First-principles data

Q: What does rev-vdW-DF2 give for α-zirconium nitride iodide?
A: The net magnetic moment μ is 0.00 μB/atom.